Calculated properties

Ni12Al7 (R-3)
functional: r²SCAN
cell volume V (hexagonal axes, Z = 3): 649.8 Å³
volume per atom: 11.40 Å³

LiH (Fm-3m)
functional: MACE-MPA-0 (a learned potential that was trained on PBE), at its own relaxed structure and not DFT's
cell volume V: 63.84 Å³
number of atoms in the cell: 8

I2 Se1 Te1 Th1 (C2/m, monoclinic)
functional: r²SCAN+rVV10
cell volume V: 768.4 Å³
number of formula units Z: 4

Ga1 Hf3 Ir6 Zn2 (Immm, orthorhombic)
functional: GGA-PBEsol
cell volume V (24 atoms): 366.9 Å³

C2 Ca1 Co1 Fe1 (I-4m2, tetragonal)
functional: GGA-PBEsol
cell volume V: 112.7 Å³
number of formula units Z: 2

Cd1 In1 Pt2 (Pmm2, orthorhombic)
functional: HSE
cell volume V (4 atoms): 69.46 Å³

N3 Ta4 Ti2 (Cm, monoclinic)
functional: r²SCAN
cell volume V (18 atoms): 232.0 Å³

Ga2 Zr1 (Cmcm, orthorhombic)
functional: DFT-LDA
cell volume V: 209.9 Å³
number of atoms in the cell: 12
volume per atom: 17.49 Å³

Cu4 Ge1 Mg2 S5 Se3 Si1 (Cm, monoclinic)
functional: GGA-PBEsol
cell volume V: 635.5 Å³
number of formula units Z: 2

Cu1 Ge1 I1 La1 (R-3m, rhombohedral)
functional: r²SCAN+D3(BJ)
cell volume V (hexagonal axes, 24 atoms): 659.1 Å³

KClO4 (Pnma)
functional: r²SCAN
cell volume V (Z = 4): 358.6 Å³

Ga5AlN6 (P3m1)
functional: GGA-PBEsol
cell volume V: 134.6 Å³
number of formula units Z: 1

Y2NbRh5Zn2 (P4/mbm)
functional: r²SCAN
cell volume V: 333.8 Å³
number of formula units Z: 2

SrZn2MnF8 (I-4)
functional: r²SCAN+U
cell volume V: 309.1 Å³
number of atoms in the cell: 24

tetragonal SiS2 (I-42d)
functional: GGA-PBE
cell volume V: 278.2 Å³
number of formula units Z: 4

N2 Ru1 (Pnnm, orthorhombic)
functional: optB88-vdW
cell volume V (6 atoms): 54.82 Å³
volume per atom: 9.137 Å³

Bi4 Cu8 O4 S7 (I4/mmm, tetragonal)
functional: r²SCAN+rVV10
cell volume V: 734.6 Å³
number of atoms in the cell: 46

C1 Pb5 Tl2 Zr2 (P-3m1, trigonal)
functional: r²SCAN
cell volume V (Z = 1): 254.3 Å³

Co7 Fe1 (P4/mmm, tetragonal)
functional: MEAM (force field)
cell volume V: 89.55 Å³
number of atoms in the cell: 8

In2 Se1 Te1 (R3m, rhombohedral)
functional: PBE+D3(BJ)
cell volume V (hexagonal axes): 382.8 Å³
number of formula units Z: 3

As2 In4 P1 Sb1 (P-42m, tetragonal)
functional: DFT-LDA
cell volume V: 227.1 Å³
number of formula units Z: 1

Na2CuInP2 (P-4m2)
functional: GGA-PBE
cell volume V (Z = 1): 121.6 Å³

GaYN2 (Pmc21)
functional: SevenNet-l3i5 (machine-learned potential)
cell volume V (Z = 2): 119.0 Å³

Ge1 Si1 Sn1 (Cm, monoclinic)
functional: r²SCAN
cell volume V: 305.9 Å³
number of formula units Z: 4